Simulation summary

crystal  functional  remark  result
Cmce LaOS(201) on Fm3̄m AgBr(100)  r2SCAN+rVV10  -  work of separation W_sep 0.716 J/m^2; shortest distance across the interface 2.26 Å; interfacial dipole energy -0.153 eV
P4/mmm NbRu(101) on I4̄2d AgInSe₂(110)  r2SCAN+rVV10  this method failed a lab check: work of separation  work of separation W_sep 2.00 J/m^2
Amm2 BaTiO₃(010) on Fddd Sc₂Se₃(001)  r2SCAN+rVV10  -  work of separation W_sep 1.36 J/m^2; shortest distance across the interface 1.91 Å; interfacial dipole energy -0.44 eV
F4̄3m BeS(100) on P1̄ Ca₂V₂O₇(100)  r2SCAN+rVV10  -  work of separation W_sep 1.21 J/m^2; shortest distance across the interface 1.56 Å; interfacial dipole energy 1.08 eV
P3̄m1 Mg₃Sb₂(011̄1) on I4̄2d CuInSe₂(110), lattice match 2  r2SCAN+rVV10  -  work of separation W_sep 0.513 J/m^2; shortest distance across the interface 2.57 Å; interfacial dipole energy -0.116 eV
P21/m HfSe3(10-1) on Pn-3m Cu2O(110), fit 2  r2SCAN+rVV10  -  work of separation W_sep 0.974 J/m^2; shortest distance across the interface 2.28 Å; interfacial dipole energy 0.504 eV
Fd3̄m Bi₂Sn₂O₇(110) on F4̄3m SiGe(110)  r2SCAN+rVV10  -  work of separation W_sep 1.74 J/m^2; shortest distance across the interface 1.62 Å; interfacial dipole energy -0.388 eV
Pna21 MgSiN2(010) on Pmc21 AlGaN2(100) [wurtzite (11-20)], fit 3  r2SCAN+rVV10  -  work of separation W_sep 4.66 J/m^2; shortest distance across the interface 1.79 Å; interfacial dipole energy -0.523 eV
Os(0001) on YF3(111) (β-YF3 structure)  r2SCAN+rVV10  this method failed a lab check: a work of adhesion's change between two substrates  work of separation W_sep 0.70 J/m^2; W_adh (upper limit 2 × metal surface energy) 0.70 J/m^2; contact angle (CA) 144 °
Fm3̄m RbBr(100) on R3̄c GaBO₃(101̄4)  r2SCAN+rVV10  -  work of separation W_sep 0.325 J/m^2; shortest distance across the interface 2.78 Å; interfacial dipole energy -1.31 eV
Pmn21 Ag3PS4(010) on I4/mmm Cs2HgO2(101)  r2SCAN+rVV10  -  work of separation W_sep 0.199 J/m^2; shortest distance across the interface 3.52 Å; interfacial dipole energy 0.737 eV
P2₁/m PbTi₃O₇(100) on I4̄2d CuGaSe₂(110)  r2SCAN+rVV10  -  work of separation W_sep 0.766 J/m^2; shortest distance across the interface 1.83 Å; interfacial dipole energy -0.605 eV
In(101) on Ta2O5(110) (B-type pentoxide structure)  r2SCAN+rVV10  this method failed a lab check: a work of adhesion's change between two substrates  work of separation W_sep 0.70 J/m^2; W_adh (upper limit 2 × metal surface energy) 0.70 J/m^2; contact angle (CA) 69 °
Pm3̄m Ni₃Ge(111) on P6₃/mmc BN(0001)  r2SCAN+rVV10  this method failed a lab check: work of separation  work of separation W_sep 0.51 J/m^2
F4̄3m LiZnN(110) on P4₂/mnm SnO₂(110)  r2SCAN+rVV10  -  work of separation W_sep 1.37 J/m^2; shortest distance across the interface 1.89 Å; interfacial dipole energy -2.01 eV
Pnma Mg₂SiO₄(100) on I4/mmm Ca₄As₂O(001)  r2SCAN+rVV10  -  work of separation W_sep 1.47 J/m^2; shortest distance across the interface 2.32 Å; interfacial dipole energy -1.41 eV
Pm-3m FeCo(110) on P42/mnm SnO2(100)  r2SCAN+rVV10  this method failed a lab check: work of separation  work of separation W_sep 2.45 J/m^2
P6₃/mmc V₂GaC(101̄0) on P4̄m2 AlInAs₂(100) [zincblende (110)]  r2SCAN+rVV10  this method failed a lab check: work of separation  work of separation W_sep 1.02 J/m^2
Ti-terminated Ti₂AlC(0001) with an Ir(111) overlayer  r2SCAN+rVV10  this method failed its lab check  work of separation W_sep 6.28 J/m^2; W_adh (upper limit 2 × metal surface energy) 5.81 J/m^2; contact angle (CA) 0 °
Fm3̄m TbAs(100) on Fm3̄m TiN(100)  r2SCAN+rVV10  -  work of separation W_sep 1.10 J/m^2; shortest distance across the interface 2.64 Å; work function of TbAs minus that of TiN 1.27 eV
P6₃/mmc NbSe₂(0001) on Fm3̄m CaF₂(111)  r2SCAN+rVV10  this method failed a lab check: work of separation  work of separation W_sep 0.26 J/m^2
P2₁3 RhSi(110) on F4̄3m BP(110)  r2SCAN+rVV10  this method failed a lab check: work of separation  work of separation W_sep 2.11 J/m^2
P4mm PbTiO₃(100) on Pm3̄m CsBr(110)  r2SCAN+rVV10  -  work of separation W_sep 0.619 J/m^2; shortest distance across the interface 2.75 Å; interfacial dipole energy 0.731 eV
C2/m GaTe(20-1) on Cmcm KCuO2(110)  r2SCAN+rVV10  -  work of separation W_sep 0.205 J/m^2; shortest distance across the interface 3.46 Å; interfacial dipole energy 0.661 eV